First-principles data

When URuSb in P-62m is calculated with r2SCAN meta-GGA, the magnetic moment is 0.75 μB per atom.

We ran r2SCAN meta-GGA on Sr8Ni in I-4m2 and found that its magnetic moment is 0.06 μB per atom.

When TlCu3S2 in C2/m is calculated with r2SCAN meta-GGA, the magnetic moment is 0.00 μB per atom.

We ran r2SCAN meta-GGA on CrMnGaC in P63mc and found that its magnetic moment is 0.00 μB per atom.

We ran GGA-PBE on MgAl2Se4 in I-4 and found that its magnetic moment is 0.00 μB per atom.

When K2PdPt in P-4m2 is calculated with optB86b-vdW, the magnetic moment is 0.00 μB per atom.

We ran HSE06 hybrid DFT on Mg2FeBr6 in Fm-3m and found that its magnetic moment is 0.55 μB per atom.

When HfZrTi4 in P6/mmm is calculated with r2SCAN meta-GGA, the magnetic moment is 0.00 μB per atom.

We ran r2SCAN+U on Li3V2O5 in Fddd and found that its magnetic moment is 0.00 μB per atom.

When CaZnTi2O6 in P42/nmc is calculated with r2SCAN meta-GGA, the magnetic moment is 0.00 μB per atom.

When ThCo2Be2 in I4/mmm is calculated with GGA-PBEsol, the magnetic moment is 0.00 μB per atom.

When NaBaAlF6 in P42/mmc is calculated with r2SCAN meta-GGA, the magnetic moment is 0.00 μB per atom.

We ran r2SCAN meta-GGA on Sr2B2O5 in P-1 and found that its magnetic moment is 0.00 μB per atom.

When brizziite (NaSbO3) is calculated with r2SCAN+rVV10, the magnetic moment is 0.00 μB per atom.

When BaPdSb in P-6m2 is calculated with r2SCAN+rVV10, the magnetic moment is 0.00 μB per atom.

When GaAlSeS2 in P-3m1 is calculated with optB86b-vdW, the magnetic moment is 0.00 μB per atom.

When Cd7Se6Br2 in P-4m2 is calculated with r2SCAN+D4, the magnetic moment is 0.00 μB per atom.

We ran r2SCAN+rVV10 on CsLiAg2Po2 in C2/m and found that its magnetic moment is 0.00 μB per atom.

We ran r2SCAN meta-GGA on Li2ScRhSi2 in P-1 and found that its magnetic moment is 0.00 μB per atom.

When MgMnP2S6 in C2 is calculated with r2SCAN+rVV10, the magnetic moment is 0.00 μB per atom.

We ran GGA-PBE on wurtzite-stannite Ag2HgSnS4 and found that its magnetic moment is 0.00 μB per atom.

When Mn2ScO4F in R-3m is calculated with r2SCAN+U, the magnetic moment is 0.00 μB per atom.

When Hf2ClF7 in Pm is calculated with rev-vdW-DF2, the magnetic moment is 0.00 μB per atom.

When Li4TiO4 in P4/nmm is calculated with HSE06 hybrid DFT, the magnetic moment is 0.00 μB per atom.

When KFeSe2 in Pna21 is calculated with r2SCAN meta-GGA, the magnetic moment is 0.00 μB per atom.

When TlCuTe in P4/nmm is calculated with GGA-PBE, the magnetic moment is 0.00 μB per atom.

When TlBr in F-43m is calculated with r2SCAN+rVV10, the magnetic moment is 0.00 μB per atom.

We ran r2SCAN meta-GGA on ZrTa2AlC2 in P63/mmc and found that its magnetic moment is 0.00 μB per atom.

We ran r2SCAN meta-GGA on Fe10Co2P5 in C2/m and found that its magnetic moment is 0.00 μB per atom.

We ran r2SCAN meta-GGA on Li2OsIr4Zn in P-6m2 and found that its magnetic moment is 0.00 μB per atom.

We ran GGA-PBE on Cu4TiS4 in R3m and found that its magnetic moment is 0.00 μB per atom.

We ran HSE06+D3 on SrSnS3 in Pnma and found that its magnetic moment is 0.00 μB per atom.